Computed values

formula  space group  theory  result
BiGaSe3  Ama2, orthorhombic  r2SCAN+rVV10 shifted to the HSE06 gap  refractive index at 589 nm (along a) 3.53; refractive index at 589 nm (along b) 3.58; refractive index at 589 nm (along c) 3.44
RbNaAs2O6  C2/c, monoclinic  r2SCAN shifted to the HSE06 gap  refractive index at 589 nm (at 5° from c) 1.62; refractive index at 589 nm (along b) 1.65; refractive index at 589 nm (nearly perpendicular to the bc plane) 1.68
NaInSnF6  P42nm, tetragonal  r2SCAN shifted to the HSE06 gap  refractive index at 589 nm (across c) 1.63; refractive index at 589 nm (along c) 1.65
Ca2BeGe2O7  P-421m, tetragonal  r2SCAN shifted to the HSE06 gap  refractive index at 589 nm (across c) 1.74; refractive index at 589 nm (along c) 1.78
V5O12  C2  r2SCAN+U shifted to the HSE06 gap  refractive index at 589 nm (along b) 2.70; refractive index at 589 nm (nearly perpendicular to the ab plane) 2.70; refractive index at 589 nm (at 4° from a) 4.19
C3H10I3NO3Pb  C2, monoclinic  r2SCAN+rVV10 shifted to the HSE06 gap  refractive index at 589 nm (at 16° from a) 2.07; refractive index at 589 nm (at 13° from c) 2.12; refractive index at 589 nm (along b) 2.37
Pr2(CN2)NBr  Cmmm  r2SCAN shifted to the HSE06 gap  refractive index at 589 nm (along a) 2.29; refractive index at 589 nm (along b) 2.38; refractive index at 589 nm (along c) 2.27
ErSbO4  P21/c  r2SCAN shifted to the HSE06 gap  refractive index at 589 nm (at 31° from a) 1.94; refractive index at 589 nm (at 40° from c) 1.98; refractive index at 589 nm (along b) 1.99
LaAsS3  P21/m, monoclinic  r2SCAN shifted to the HSE06 gap  refractive index at 589 nm (at 3° from c) 2.78; refractive index at 589 nm (along b) 3.01; refractive index at 589 nm (nearly perpendicular to the bc plane) 3.11
K2CuCr2O8·2H2O  P-1, triclinic  r2SCAN shifted to the HSE06 gap  refractive index at 589 nm (at 36° from c) 1.86; refractive index at 589 nm (at 55° from c) 1.88; refractive index at 589 nm (at 35° from b) 1.92
Ba2SrB6O12  R-3c, rhombohedral  r2SCAN shifted to the HSE06 gap  refractive index at 589 nm (across c) 1.67; refractive index at 589 nm (along c) 1.58
AgCrZrS4  P2  r2SCAN shifted to the HSE06 gap  refractive index at 589 nm (at 20° from c) 3.32; refractive index at 589 nm (along b) 3.54; refractive index at 589 nm (at 14° from a) 3.80